| Compound | Space group | Method | Result |
|---|---|---|---|
| trigonal SrAl<sub>2</sub>Si<sub>2</sub> | P-3m1 | PBE | unit-cell volume 114.3 Å³; number of atoms in the cell 5 |
| zinc-blende GaN | F-43m | PBEsol | unit-cell volume 94.72 Å³; number of formula units Z 4 |
| orthorhombic Nb<sub>12</sub>TaMo<sub>3</sub> | Amm2 | PET-OMAD-S (machine-learned potential) | unit-cell volume 545.9 Å³; number of formula units Z 2 |
| trigonal Ta<sub>3</sub>S<sub>4</sub> | P3m1 | r2SCAN+rVV10 | unit-cell volume (Z = 1) 118.4 Å³ |
| NiPtAl3 | P3m1 | PBE | unit-cell volume (Z = 1) 75.74 Å³; volume per atom 15.15 Å³ |
| tetragonal VSbO<sub>4</sub> | P-42<sub>1</sub>m | r²SCAN | unit-cell volume (Z = 2) 131.9 Å³; volume per atom 10.99 Å³ |
| monoclinic AgGa<sub>2</sub>ZrO<sub>6</sub> | Pc | r²SCAN | unit-cell volume 909.6 Å³; number of atoms in the cell 80 |
| monoclinic Li<sub>2</sub>BaGeSTeSe<sub>2</sub> | Cm | AM05 | unit-cell volume (16 atoms) 425.9 Å³ |
| TaSbO5 | Pm | PW91 | unit-cell volume 98.95 Å³; number of formula units Z 1 |
| tetragonal Y<sub>3</sub>S<sub>4</sub> | I4/mmm | r²SCAN | unit-cell volume (Z = 2) 331.4 Å³ |
| hexagonal Ca<sub>3</sub>PdIn<sub>3</sub>Ge<sub>2</sub> | P-62m | PBEsol | unit-cell volume 201.5 Å³; number of formula units Z 1 |
| AcGaN | R-3m | r²SCAN | unit-cell volume (hexagonal axes) 380.5 Å³; number of formula units Z 6; volume per atom 21.14 Å³ |
| tetragonal Y<sub>2</sub>AsN | P4/mmm | r²SCAN | unit-cell volume (Z = 1) 80.08 Å³; volume per atom 20.02 Å³ |
| orthorhombic AuAl | Pnma | r²SCAN | unit-cell volume 138.1 Å³; number of atoms in the cell 8 |
| Be2Zn2SeS3 | Cm | PET-MAD-S 1.6+D3(BJ) (machine-learned potential) | unit-cell volume 276.5 Å³; number of formula units Z 2 |
| orthorhombic K<sub>2</sub>ZnO<sub>2</sub> | Ibam | r2SCAN+rVV10 | unit-cell volume (Z = 4) 327.6 Å³ |
| orthorhombic Ca<sub>3</sub>La<sub>2</sub>Ge<sub>3</sub> | Cmcm | r²SCAN | unit-cell volume (Z = 4) 932.5 Å³ |
| hexagonal YOs<sub>3</sub>B<sub>2</sub> | P6/mmm | PBEsol | unit-cell volume (Z = 1) 78.83 Å³; volume per atom 13.14 Å³ |
| Sc2Ag2Cu2InGa | P-4m2 | PBEsol | unit-cell volume 132.0 Å³; number of atoms in the cell 8; volume per atom 16.50 Å³ |
| monoclinic CH<sub>2</sub>As<sub>4</sub> | Pm | r2SCAN+D3(BJ) | unit-cell volume 121.4 Å³; number of atoms in the cell 7; volume per atom 17.34 Å³ |
| L12 PdCu<sub>3</sub> | - | PBEsol | unit-cell volume (Z = 1) 48.78 Å³ |
| rhombohedral CdAl | R-3m | LDA | unit-cell volume (hexagonal axes, Z = 3) 111.5 Å³; volume per atom 18.58 Å³ |
| monoclinic SrCaBi<sub>4</sub>O<sub>8</sub> | Cm | r2SCAN+D4 | unit-cell volume (28 atoms) 492.6 Å³ |
| tetragonal LaCoSi | P4/nmm | MACE-MPA-0 (machine-learned potential) | unit-cell volume (6 atoms) 119.1 Å³ |
| tetragonal Ir<sub>2</sub>CoNiAl<sub>4</sub> | P4mm | PET-OMat-S (machine-learned potential) | unit-cell volume 102.5 Å³; number of atoms in the cell 8 |
| hexagonal MgZr<sub>8</sub>Pb<sub>3</sub>C<sub>6</sub> | P6<sub>3</sub>/mcm | r²SCAN | unit-cell volume 605.2 Å³; number of formula units Z 2 |
| trigonal Si<sub>2</sub>GeSn | P3m1 | WC | unit-cell volume 97.50 Å³; number of atoms in the cell 4 |
| tetragonal SrCdAl<sub>3</sub> | I4mm | r²SCAN | unit-cell volume (Z = 2) 228.1 Å³ |
| cubic PtCuAl | F-43m | r2SCAN+SOC | unit-cell volume (Z = 4) 195.9 Å³; volume per atom 16.32 Å³ |
| Ge3Si3N8 | Pm | PBE | unit-cell volume 162.6 Å³; number of formula units Z 1 |
| monoclinic SnO<sub>2</sub> | C2/m | rigid-ion Morse (force field) | unit-cell volume (18 atoms) 226.7 Å³ |
| monoclinic Zn<sub>2</sub>GeSiN<sub>4</sub> | P2<sub>1</sub> | r²SCAN | unit-cell volume 173.3 Å³; number of formula units Z 2; volume per atom 10.83 Å³ |